DFT results

PBE run on TbMg6 (R-3m, no. 166) finished: unit cell volume (hexagonal axes) = 510.1 Å³, number of atoms in the cell = 21, volume per atom = 24.29 Å³
r²SCAN+U run on Ca2FeMoO6 (P21/c) finished: cell volume V (20 atoms) = 233.6 Å³, volume per atom = 11.68 Å³
r²SCAN run on In2AlP3 (I-4m2) finished: volume of the unit cell = 286.3 Å³, number of atoms in the cell = 12, volume per atom = 23.86 Å³
LDA run on YSbO3 (R3m, no. 160) finished: unit cell volume (hexagonal axes, 15 atoms) = 251.5 Å³, volume per atom = 16.77 Å³
r²SCAN+U run on Mo2O5 (Pmmn) finished: cell volume (14 atoms) = 192.5 Å³
r²SCAN+U+rVV10 run on Na2MnSnI6 (R3, no. 146) finished: cell volume V (hexagonal axes, 30 atoms) = 1092 Å³, volume per atom = 36.40 Å³
rev-vdW-DF2 run on WMoS2Te2 (P3m1, no. 156) finished: unit-cell volume = 128.9 Å³, number of atoms in the cell = 6
PBEsol run on Li2Sc2STe3 (C2) finished: unit cell volume (16 atoms) = 475.3 Å³
PET-OMat-S (machine-learned potential) run on TiAl (P4/nmm) finished: unit cell volume (4 atoms) = 66.49 Å³
PBEsol run on Pt3IrAl4 (R3) finished: unit-cell volume (hexagonal axes, 24 atoms) = 343.6 Å³
PET-OMat-S (machine-learned potential) run on Co2Pd3Pt4 (C2/m, no. 12) finished: cell volume V = 262.8 Å³, number of formula units Z = 2, volume per atom = 14.60 Å³
r²SCAN run on RaGdF5 (C2/c, no. 15) finished: unit cell volume = 451.6 Å³, number of formula units Z = 4
PBE run on cobalt diarsenide (Pnnm, no. 58) finished: cell volume = 94.34 Å³, number of formula units Z = 2
PET-OMAD-S+D3(BJ) (machine-learned potential) run on demicheleite-(Br) (BiSBr) (Pnma) finished: unit cell volume (12 atoms) = 298.2 Å³
r²SCAN+U run on KCr2F6 (I2_12_12_1, no. 24) finished: cell volume = 622.8 Å³, number of atoms in the cell = 36, volume per atom = 17.30 Å³
vdW-DF-C09 run on rock-salt YAs (Fm-3m) finished: unit-cell volume (8 atoms) = 191.5 Å³
HSE06 run on Sr2Pt3Sn (R-3m, no. 166) finished: unit-cell volume (hexagonal axes) = 385.6 Å³, number of formula units Z = 3, volume per atom = 21.42 Å³
MACE-MPA-0+D3(BJ) (machine-learned potential) run on 3C-SiC (F-43m) finished: cell volume (8 atoms) = 82.66 Å³, volume per atom = 10.33 Å³
PBEsol run on Nb4Cr (R-3m, no. 166) finished: unit-cell volume (hexagonal axes, Z = 3) = 243.6 Å³, volume per atom = 16.24 Å³
rVV10 run on HfPtSSe3 (P3m1, no. 156) finished: volume of the conventional unit cell = 141.4 Å³, number of atoms in the cell = 6
PBEsol run on K2MnF4 (Fmmm) finished: unit cell volume (Z = 4) = 457.2 Å³
LDA run on Re2Ir3Zn (P4/mmm) finished: volume of the unit cell (Z = 1) = 82.69 Å³
r²SCAN run on Zr4AlSi (I422, no. 97) finished: unit cell volume = 242.0 Å³, number of formula units Z = 2, volume per atom = 20.17 Å³
LAK run on cesium magnesium bromide (P6_3/mmc, no. 194) finished: unit cell volume (10 atoms) = 328.7 Å³, volume per atom = 32.87 Å³